Calculated properties

crystal  space group  method  optical dielectric constant (real part, 633 nm)  optical dielectric constant (imaginary part, 633 nm)
Ba₅Mg₄Au₄  I4/m  r2SCAN  -8.6  12